Compound, Case, Method, "Near-Fermi-level density of states (DOS, window half-width ≈ 0.2 eV) [states/eV per atom]"
Hf3Pt2PdZnIn2, "(010) slab, t_film ≈ 13 Å, surface ∥ parent {10-10}_hex, Al replacing the outermost In", hybrid DFT (HSE06), 0.446